DFT results

Task: estimate the PBEsol result for Sr3Ca3Zn4Ga2 (P3m1).
Answer: unit-cell volume 309.6 Å³ and number of formula units Z 1

Q: What does PBEsol give for rhombohedral ordered Pd<sub>3</sub>Te<sub>1.5</sub>Se<sub>0.5</sub> (R3, no. 146)?
A: The unit cell volume (hexagonal axes) is 604.9 Å³, the number of atoms in the cell is 30 and the volume per atom is 20.16 Å³.

Q: What does PBE give for fcc elemental silver?
A: The cell volume (4 atoms) is 71.34 Å³.

Q: What does MACE-MPA-0 (machine-learned potential) give for Ba2TiO2S2 (P21/m)?
A: The volume of the unit cell (Z = 2) is 341.3 Å³.